Simulation summary

When Ga4SbAs3 [#215] is calculated with LDA, the cell volume V is 186.9 Å³ and the number of formula units Z is 1.